{"formula": "Al3Au4Cu", "sg": "I4/mmm", "xc": "DFT (r2SCAN)", "average Bader volume of Cu [Å3]": 11.4, "average Bader volume of Au [Å3]": 23.2, "average Bader volume of Al [Å3]": 6.7}
{"formula": "CrFrO7V2", "sg": "P2/c", "xc": "r2SCAN+U", "electron effective mass for density of states calculations [mₑ]": 8.4, "Nc at 300 K [cm^-3]": 6.1e+20, "energy of the next same-spin conduction band above the lowest conduction band [eV]": 0.00, "E_CBM(opposite spin) − E_CBM [eV]": 0.00, "hole mass [mₑ]": 13, "hole DOS effective mass [mₑ]": 14}